Calculated properties

crystal & symmetry & method & result \\
\hline
KAuPSe$_2$S & C2/m & r²SCAN+rVV10 & mean Bader charge (K) 0.85 e; mean Bader charge (Au) -0.03 e; mean Bader charge (P) 0.83 e; mean Bader charge (Se) -0.35 e; mean Bader charge (S) -0.94 e \\
Cs$_8$Ni$_3$O$_8$ & C2/m & r²SCAN+U+rVV10 & net magnetic moment 0.00 μB/atom \\
CsAgSnCl$_6$ & P312 & DFT-r2SCAN & lowest optical phonon at the zone centre (negative if imaginary) 20.10 cm⁻¹; mean electronic relative permittivity 2.610; long-wavelength refractive index (mean over directions) 1.616 \\
P63/mmc K3As(10-10) on I-42d CuInSe2(103) & - & r²SCAN+rVV10 & work of separation 1.06 J/m²; shortest distance across 2.46 Å; interface dipole -2.84 eV \\
scandium tantalate & C2/m & r²SCAN0 & volume 13.5 Å³/atom \\
LiBaGaSb$_2$ & I$\bar{4}$m2 & r²SCAN+rVV10 & electron density of states mass 0.080 m_e; effective density of conduction states at 300 K 5.7e+17 per cm³; distance to the next conduction band 0.19 eV; hole mass 0.13 m_e; hole density of states mass 0.50 m_e; effective density of valence states at 300 K 8.8e+18 per cm³ \\
9R-barium manganite & - & r²SCAN+U & vibrational free energy (50 K) 63 meV/atom; vibrational free energy (100 K) 61 meV/atom; vibrational free energy (200 K) 51 meV/atom; vibrational free energy (298 K) 33 meV/atom; vibrational free energy (600 K) -58 meV/atom; vibrational free energy (1000 K) -234 meV/atom \\
AlPSe2S2 & P222 & r²SCAN+rVV10 shifted to the HSE06 gap & calculated onset above band gap 0.47 eV; onset of direct absorption at 10 per μm 3.85 eV; direct absorption at 589 nm 0.00 per μm; efficiency of an ideal solar cell 0.5 μm thick by direct absorption 4.0 % \\
In$_2$BAs$_2$Sb & Imm2 & DFT-r2SCAN & volume 24.6 Å³/atom \\
NbSi3CGe3 & Amm2 & mBEEF & density of states within about 0.2 eV of the Fermi level 0.351 states/eV per atom \\
Sr$_2$Mg$_2$HfScAu$_4$ & C222 & DFT-HSE06 & bulk modulus 60 GPa \\
K$_6$AlP$_3$ & P2$_1$/m & r²SCAN+rVV10 & formation energy -0.55 eV/atom \\